| Compound | Space group | Functional | Magnetic moment per formula unit [μB] |
|---|---|---|---|
| MnVSb2O8 | Cmmm | r²SCAN+U | 0.00 |
| monoclinic KNiF₄ | P2₁/c, #14 | r²SCAN+rVV10 | 1.00 |